Simulation summary

monoclinic ScInSb2Se6 (Pm)
functional: HSE06+D3(BJ)
enthalpy of mixing ΔH_mix from the P21/m end members ScSbSe3 and InSbSe3: 6.759 meV/atom

tetragonal BaZnCd3 (I4mm)
functional: r²SCAN
softest optical mode frequency at q = 0 (negative if unstable): 54.20 cm⁻¹

alpha-B (R-3m)
functional: HSE
magnetic moment: 0.00 μB/atom

P6/mmm YGa2(0001) on I-42m Zr3GeO8(001)
functional: r²SCAN+rVV10
remark: this method failed a lab check: work of separation
work of separation per unit area: 2.15 J/m2

orthorhombic HfPS (Immm)
functional: r²SCAN
real part of the dielectric function at 633 nm: 13
imaginary permittivity ε″ at 633 nm: 4.1

CaCu9Sn2 (P4/mbm), 119Sn Mössbauer spectrum
functional: r²SCAN
isomer shift (IS) at the Sn site relative to CaSnO3 or SnO2: 1.61 mm/s
quadrupole splitting (QS) at the Sn site: 0.43 mm/s
EFG tensor eigenvalue Vzz for Sn: -4.84 ×10²¹ V/m²
EFG asymmetry parameter η at the Sn site: 0.72

HIO3 (P212121)
functional: r²SCAN+rVV10
energy offset between the first and second valence bands: 0.00 eV

rhombohedral Na4LaCe3S8 (R-3m)
functional: r²SCAN
magnetization: 0.029 T